First-principles data

PET-OMat-S (machine-learned potential) predicts that LaMnSiN (P4/nmm) has a unit cell volume (8 atoms) of 125.9 Å³ and a volume per atom of 15.73 Å³.
GGA-PBEsol gives pyrite-type ruthenium diselenide a cell volume V of 207.4 Å³ and a number of formula units Z of 4.
r²SCAN predicts that NbCrPt14 (P-1) (remark: doubtful) has a volume of the unit cell (Z = 1) of 244.4 Å³.
MS0 gives PdPbF6 (R-3m) a cell volume V (hexagonal axes) of 323.8 Å³, a number of formula units Z of 3 and a volume per atom of 13.49 Å³.
r2SCAN+rVV10 predicts that Co4Pt3Ni3 (P3m1) has a cell volume V (Z = 1) of 123.2 Å³.
PET-OMAD-S (machine-learned potential) predicts that CaCu5-type YCu5 has a unit cell volume of 85.72 Å³, a number of atoms in the cell of 6 and a volume per atom of 14.29 Å³.
r2SCAN+D3(BJ)-ATM predicts that strontium aluminate (Pnma) has a cell volume of 282.3 Å³, a number of atoms in the cell of 28 and a volume per atom of 10.08 Å³.
r²SCAN predicts that LaPd3P2 (C2/m) has a unit cell volume of 623.5 Å³, a number of atoms in the cell of 36 and a volume per atom of 17.32 Å³.
GGA-PBE predicts that CaScGeH (P-6m2) has a unit cell volume (4 atoms) of 78.12 Å³.
GGA-PBE predicts that ordered PbTe0.75S0.25 (Cmmm) has a unit-cell volume of 1001 Å³, a number of atoms in the cell of 32 and a volume per atom of 31.28 Å³.
optB88-vdW gives TlGaSeTe (P-6m2) a volume of the unit cell (8 atoms) of 253.6 Å³.
GGA-PBEsol gives Au3InSnBi (R3) a volume of the conventional unit cell (hexagonal axes) of 408.9 Å³, a number of formula units Z of 3 and a volume per atom of 22.72 Å³.